Simulation summary

Within HSE, SrB2O4 in Pbcn is found to have a largest eigenvalue of the κl tensor at 300 K (HSE06 + BTE) of 9.56 W/m-K.
Within HSE, AgVTeO6 in Cc (temperature: 300) is found to have a largest eigenvalue of the κl tensor at 300 K (HSE06 + BTE) of 1.47 W/m-K, a directionally averaged lattice thermal conductivity κL of the isotopically pure crystal at 300 K from the HSE06 phonon BTE of 1.37 W/m-K, a relative weight of the four-phonon channel in the scattering of phonons that carry heat, from HSE06-based Boltzmann transport at 300 K of 14.3 %, a MFP below which phonons contribute 50% of κ_lat at 300 K (HSE06, BTE) of 2.1 nm, a lattice thermal conductivity along the a axis at 300 K from the Boltzmann transport equation with HSE06 of 1.22 W/m-K and a κ_lat along the b axis at 300 K from the phonon Boltzmann equation in HSE06 of 1.41 W/m-K.